Computed values

| Crystal | Space group | Method | L* value | a* coordinate in CIELAB color space | CIE 1976 b* coordinate | C* value in CIELAB color space |
|---|---|---|---|---|---|---|
| La-Pt-Ga compound La<sub>5</sub>PtGa<sub>2</sub> | Pbam, orthorhombic | r2SCAN meta-GGA | 81 | 0.00 | 3 | 3 |